- GeTeSe glass (atomic ratio Ge:Te:Se = 35:35:30): r2SCAN+rVV10 (remark: a learned potential made the glass) mass density ρm 4.934 g/cc, tensile modulus 21.512 GPa, average number of nearest neighbors per atom 2.700, average nearest-neighbor bond length 2.539 angstrom, energy of formation from the elements -0.058 eV per atom